Computed values

vdW-DF2 run on Hg4MnSe2Te3 [Imm2] (remark: not the ground state) finished: magnetic moment per formula unit = 4.91 μB
B3PW91 run on CuSiF6 [P-1] finished: total magnetic moment per formula unit = 1.00 μB
r2SCAN+U run on BaPbCu2F8 [#97] finished: total spin moment = 0.00 μB/formula unit
GGA-PBEsol run on Sc8Co6GaGe [#139] (remark: another spin order may be lower) finished: total magnetic moment per formula unit = 1.65 μB
r2SCANh run on NaZnAs [P4/nmm] finished: total spin moment per formula unit = 0.00 μB
HSEsol run on Co7In [#225] (remark: another spin order may be lower) finished: total spin moment = 12.19 μB per formula unit
r2SCAN+U run on NaFeF3 [Cmcm] finished: magnetic moment = 0.00 μB per formula unit
r2SCAN0 run on CsLiSO4 [#173] finished: magnetic moment = 0.00 μB/formula unit
HISS run on Nb3Co2Mo2 [#166] (remark: another spin order may be lower) finished: total spin moment = 3.38 μB per formula unit
r2SCAN+rVV10 run on Bi2OF4 [#2] finished: magnetic moment per formula unit = 0.00 μB
r2SCAN+rVV10 run on Mg4HgS5 [#82] finished: magnetic moment = 0.00 μB/formula unit
r²SCAN run on ZnW2O5 [#160] (remark: the magnetic order is undecided) finished: net moment = 0.25 μB/formula unit
r²SCAN run on Ba8In2Sn [#71] finished: net moment per formula unit = 1.53 μB
r2SCAN+U run on MnNbO4 [C2/m] finished: net moment per formula unit = 0.00 μB
GGA-PBE run on Ni2MnIn [Fm-3m] finished: magnetic moment = 4.27 μB per formula unit
r2SCAN+SOC run on SrMn2C2 [I4/mmm] (remark: other calculations of this phase find no net moment) finished: net magnetic moment = 4.10 μB per formula unit